Computed values

Within r2SCAN, SrCo2Ge2O7 (Cmcm) is found to have a volume of the conventional unit cell of 692.6 Å³ and a number of formula units Z of 4. CdZn2Te3 (P3m1) was studied in PET-OMat-S+D3(BJ) (machine-learned potential), where its volume of the conventional unit cell (Z = 1) equals 181.6 Å³. Within r2SCAN, Pt7InAs2 (I4/mmm) is found to have a volume of the conventional unit cell (Z = 2) of 333.2 Å³. CH3KO4S (P21/c) was studied in r²SCAN+rVV10, where its volume of the conventional unit cell (40 atoms) equals 450.4 Å³. Within vdW-DF-C09, B2 NiAl (Pm-3m) is found to have a volume of the conventional unit cell of 23.79 Å³ and a number of formula units Z of 1. Within r2SCAN, face-centered cubic Ag is found to have a volume of the conventional unit cell (4 atoms) of 69.20 Å³ and a volume per atom of 17.30 Å³. Within r2SCAN, hollandite-type MnO$_{2}$ is found to have a volume of the conventional unit cell of 267.4 Å³, a number of atoms in the cell of 24 and a volume per atom of 11.14 Å³. Within PBEsol, Na1 P1 Rb2 (P6$_{3}$/mmc) is found to have a volume of the conventional unit cell of 264.3 Å³ and a number of formula units Z of 2. Within SCAN+rVV10, ZrClBr2 (Cmcm) is found to have a volume of the conventional unit cell (Z = 4) of 466.7 Å³ and a volume per atom of 29.17 Å³. Within HSE06, MgZnSe2 (Pmc21) is found to have a volume of the conventional unit cell (8 atoms) of 197.8 Å³. Within r2SCAN, SrWGaO5 (C2/c) is found to have a volume of the conventional unit cell (32 atoms) of 428.0 Å³ and a volume per atom of 13.38 Å³. Cs4FeO4 (I-4) was studied in PBE, where its volume of the conventional unit cell (18 atoms) equals 477.9 Å³.